r2SCAN+SOC predicts that p-type transport in Ba₂MgO₃ (C2/c, monoclinic) has a Seebeck coefficient at 900 K (doping 1e+18 per cm³) of 855 μV/K, a Seebeck coefficient at 900 K (doping 1e+19 per cm³) of 657 μV/K, a Seebeck coefficient at 900 K (doping 1e+20 per cm³) of 459 μV/K and a Seebeck coefficient at 900 K (doping 1e+21 per cm³) of 264 μV/K.
r2SCAN predicts that Sr₂PdPt₃In₄ (P-4m2, tetragonal) has an electrons per atom (filled shells, Pd 4d) of 9.5, a band centre from the Fermi level (filled shells, Pd 4d) of -2.94 eV, an electrons per atom (filled shells, Pt 5d) of 9.2, a band centre from the Fermi level (filled shells, Pt 5d) of -3.09 eV, an electrons per atom (filled shells, In 5s) of 1.3 and a band centre from the Fermi level (filled shells, In 5s) of -5.79 eV.